DFT results

Crystal	Space group	Case	Theory	Remark	Result
LiMn2O2(PO4)2	No. 1	-	r2SCAN+U	-	electron effective mass m_n* (density of states) 7.3 m₀; effective density of states in the conduction band at room temperature 5e+20 cm⁻³; energy separation to the next conduction band of the same spin 0.73 eV; E_CBM(opposite spin) − E_CBM 1.62 eV; m_h 4.4 m₀; DOS effective mass m*_DOS (holes) 7.0 m₀
CuSe6F2	No. 2	-	r2SCAN+rVV10 shifted to the HSE06 gap	-	long-wavelength limit of the optical refractive index n_∞ 2.64; electronic part of the relative permittivity (ε_el) 6.99; refractive index n (λ = 589 nm) 2.96; Δn (long-wavelength limit) 0.859; birefringence at 589 nm 1.471; optical absorption edge at 1 μm⁻¹ (direct transitions only) 1.71 eV
Li2HPO3·H2O	No. 14	-	r2SCAN+rVV10	-	energy above the ground-state hull 18 meV atom⁻¹; cohesive energy per atom 4.34 eV/atom; theoretical density 2.00 g/cm^3
CaPdAu11	No. 12	-	r2SCAN meta-GGA	-	V/N 18.9 Å3/atom
Pd3In7 (100)	No. 229	terminated by half a plane of In over 4 In	r2SCAN meta-GGA	-	work function 4.17 eV
Ag3In2GaSe6	No. 5	In-site Zn (site 1 of 3), 1 out of 4	r2SCAN meta-GGA	-	lattice parameter a 8.541 angstrom; unit cell dimension b 11.46 angstrom; c 13.56 angstrom; doped-site bond distance d_avg, averaged over the 4 nearest neighbours 2.463 angstrom; change in cell volume per atom -2.580 %
Bi4SnTe7	No. 164	-	r2SCAN+rVV10	-	energy separation between the two highest valence bands 0.05 eV
cadmium germanium phosphide chalcopyrite	-	mobile electrons	HSE06+SOC	-	peak thermoelectric power factor per relaxation time at room temperature 22 ×10¹⁰ W/(m K² s); peak thermoelectric power factor per relaxation time at 600 K 65 ×10¹⁰ W/(m K² s); peak thermoelectric power factor per relaxation time at 900 K 100 ×10¹⁰ W/(m K² s)
Cr(110) bonded to β-silicon nitride-type Si3N4(10−10)	-	-	r2SCAN+rVV10	this method failed its lab check	work of interfacial separation per unit area 3.32 J m-2; W_ad (capped at 2γ_metal) 3.32 J m-2; wetting angle θ 87 deg
Zr2Sn3S2Se8	No. 156	-	r2SCAN+D3(BJ)	-	directionally averaged hole effective mass (harmonic mean) 0.306 m₀
V3Mo5	P4/mmm	-	r2SCAN meta-GGA	metallic, and in good metals electrons carry most of the heat	electronic contribution to the thermal conductivity at room temperature (Wiedemann–Franz law) 130 W/m·K; ratio of bulk modulus to shear modulus 2.69; longitudinal sound velocity v_L 6.42 km/s; transverse sound velocity 3.20 km/s; average speed of sound 3.59 km/s; Debye temperature T_D 437 K; lower limit of lattice thermal conductivity 1.2 W/m·K
La2Rh5ZnB2	P4/mbm	-	r2SCAN meta-GGA	-	La 5d electron count per atom (filled states) 2.3; centroid of the occupied La 5d PDOS (E_F = 0) -3.39 eV; La 4f electron count per atom (filled states) 0.3; centroid of the occupied La 4f PDOS (E_F = 0) -2.40 eV; Rh 4d electron count per atom (filled states) 8.3; centroid of the occupied Rh 4d PDOS (E_F = 0) -2.74 eV
Nb2Sn3 (010)	No. 64	10.1 Å slab	HSE06 hybrid DFT	-	average DOS within approximately ±0.2 eV of the Fermi level 0.455 states/eV per atom
Ga5As3Te3	No. 7	-	rev-vdW-DF2	-	formation energy -0.30 eV/atom
In3Al2NP4 (010)	No. 8	7.8 Å slab	DFT (PBEsol)	-	calculated E_gap 1.46 eV
LiPaCl6	No. 12	-	r2SCAN+rVV10	-	elastic stiffness constant C44 6.3 GPa; elastic stiffness constant C55 13.6 GPa; elastic stiffness constant C66 7.3 GPa; elastic stiffness constant C15 0.2 GPa; elastic stiffness constant C25 -0.6 GPa; elastic stiffness constant C35 2.2 GPa
Sr2Al2Ge2P	C2/m	-	r2SCAN meta-GGA	-	elastic stiffness constant C46 -10.9 GPa
stibnite antimony sulfide	-	S 2p level, reference: 2H-TaS2, in space group 194	r2SCAN meta-GGA	-	E_B measured from E_VBM 160.73 eV; core-level shift -0.08 eV; initial-state CLS -0.10 eV; final-state relaxation component of ΔBE 0.01 eV
ordered Mg0.2Cd0.8S	No. 82	Mg-site Li	HSE06 hybrid DFT	-	(1+/1−) defect level above the top of the valence band 0.58 eV; (1+/1−) defect level below the bottom of the conduction band 2.00 eV
AuCrSnTe5	No. 6	-	r2SCAN+rVV10	-	formation energy -0.24 eV/atom
Ni3O8	No. 148	-	HLE17	-	average DOS within approximately ±0.4 eV of the Fermi level 0.326 states/eV per atom; spin polarization ratio near the Fermi energy 92.26 %; largest local magnetic moment (spin contribution) 1.281 μB
Na2LaCeSn2	P-6m2	-	r2SCAN meta-GGA	-	V/N 30.2 Å3/atom
CmPSe4	No. 2	-	r2SCAN+rVV10 shifted to the HSE06 gap	-	long-wavelength limit of the optical refractive index n_∞ 2.58; electronic part of the relative permittivity (ε_el) 6.64; refractive index n (λ = 589 nm) 2.82; Δn (long-wavelength limit) 0.203; birefringence at 589 nm 0.268; optical absorption edge at 1 μm⁻¹ (direct transitions only) 2.46 eV
sodium zinc fluoride	No. 161	-	DFT-LDA	-	G_Hill 30.69 GPa; VRH Young's modulus 83.22 GPa; C11 151.0 GPa; C12 88.62 GPa; C13 75.15 GPa